r²SCAN run on MgZr4In (Cmmm, #65) finished: C11 = 95.7 GPa, C12 = 65.9 GPa, C13 = 83.1 GPa, C22 = 111 GPa, C23 = 63.0 GPa, C33 = 98.8 GPa
r²SCAN run on V2MoB4 (Immm, #71) finished: C44 = 224 GPa, C55 = 230 GPa, C66 = 265 GPa
r²SCAN run on AgF2 (Cmce) finished: C44 = 22.2 GPa, C55 = 47.2 GPa, C66 = 5.0 GPa
r²SCAN run on In2SiO5 (Pnnm, #58) finished: C11 = 123 GPa, C12 = 79.8 GPa, C13 = 87.1 GPa, C22 = 213 GPa, C23 = 94.4 GPa, C33 = 222 GPa
r²SCAN run on WNi6Pd (P4/mmm, #123) finished: C11 = 316 GPa, C12 = 188 GPa, C13 = 183 GPa, C33 = 313 GPa, C44 = 126 GPa, C66 = 138 GPa
r²SCAN run on LaAu (Pnma, #62) finished: C44 = 26.1 GPa, C55 = 11.9 GPa, C66 = 23.5 GPa
r²SCAN run on TaPt6Sn (P4/mmm, #123) finished: C11 = 341 GPa, C12 = 194 GPa, C13 = 186 GPa, C33 = 316 GPa, C44 = 54.8 GPa, C66 = 105 GPa
r²SCAN+rVV10 run on Ni2ZrTe3 (P21/m, #11) finished: C46 = 7.5 GPa
r²SCAN run on IrPdGe2 (Pmn21) finished: C44 = 104 GPa, C55 = 81.3 GPa, C66 = 89.9 GPa
r²SCAN run on Mg3MoPd12 (P4/mmm, #123) finished: C11 = 205 GPa, C12 = 145 GPa, C13 = 130 GPa, C33 = 199 GPa, C44 = 80.8 GPa, C66 = 90.3 GPa
r²SCAN run on Y4AuPSe2 (P2/m, #10) finished: C46 = 19.7 GPa
r²SCAN+rVV10 run on CdSb2 (P-3m1, #164) finished: C11 = 79.6 GPa, C12 = 27.1 GPa, C13 = 40.0 GPa, C33 = 67.1 GPa, C44 = 28.4 GPa, C14 = -15.1 GPa
r²SCAN run on NbAu3 (P4/mmm) finished: C11 = 214 GPa, C12 = 135 GPa, C13 = 147 GPa, C33 = 207 GPa, C44 = 53.3 GPa, C66 = 32.4 GPa
r²SCAN+rVV10 run on CaYIn2Te4 (P2/m) finished: C11 = 59.5 GPa, C12 = 21.7 GPa, C13 = 26.8 GPa, C22 = 60.0 GPa, C23 = 29.0 GPa, C33 = 71.3 GPa
r²SCAN+rVV10 run on CuAl5Te8 (C2, #5) finished: C11 = 73.6 GPa, C12 = 29.0 GPa, C13 = 11.1 GPa, C22 = 57.0 GPa, C23 = 28.7 GPa, C33 = 73.1 GPa
r²SCAN+rVV10 run on NbRhS4 (Pmn21, #31) finished: C44 = 4.3 GPa, C55 = 16.8 GPa, C66 = 49.5 GPa
r²SCAN run on LaTaN2 (Pnma, #62) finished: C11 = 436 GPa, C12 = 134 GPa, C13 = 132 GPa, C22 = 283 GPa, C23 = 138 GPa, C33 = 384 GPa
r²SCAN run on ThIrAl (P-62m, #189) finished: C11 = 183 GPa, C12 = 91.3 GPa, C13 = 121 GPa, C33 = 241 GPa, C44 = 61.1 GPa
r²SCAN run on NbMoB2 (Pmc21, #26) finished: C11 = 560 GPa, C12 = 161 GPa, C13 = 191 GPa, C22 = 511 GPa, C23 = 196 GPa, C33 = 507 GPa
r²SCAN+rVV10 run on La3GaO (C2/m, #12) finished: C46 = 5.9 GPa
r²SCAN run on Sc2PtIn (P4/mmm, #123) finished: C11 = 138 GPa, C12 = 70.3 GPa, C13 = 88.0 GPa, C33 = 87.6 GPa, C44 = 53.9 GPa, C66 = 51.7 GPa
r²SCAN run on Sr3MgAl8 (R3m, #160) finished: C11 = 92.2 GPa, C12 = 36.2 GPa, C13 = 33.1 GPa, C33 = 98.4 GPa, C44 = 17.1 GPa, C14 = 4.2 GPa
r²SCAN run on RbGd2CuS4 (Cmcm, #63) finished: C11 = 115 GPa, C12 = 35.5 GPa, C13 = 25.4 GPa, C22 = 85.0 GPa, C23 = 39.6 GPa, C33 = 104 GPa
r²SCAN run on BaIn3Sn (Imm2) finished: C11 = 46.7 GPa, C12 = 45.0 GPa, C13 = 30.1 GPa, C22 = 48.7 GPa, C23 = 24.3 GPa, C33 = 65.5 GPa